DFT results

Formula	Symmetry	Theory	Result
Sc4Mn5RuSn2	C2/m	GGA-PBEsol	conventional cell volume 372.3 Å³; number of atoms in the cell 24
Lu2CdS4	Fd-3m	r2SCAN meta-GGA	unit cell volume (56 atoms) 1358 Å³; volume per atom 24.25 Å³
tetragonal Mo1 O4 Sb1	P-421m	HSE06 hybrid DFT	volume of the conventional unit cell (12 atoms) 159.2 Å³
tetragonal Bi2 Br1 Cl1 O2	P4mm	r2SCAN+D4	unit cell volume 119.6 Å³; number of formula units Z 1; volume per atom 19.93 Å³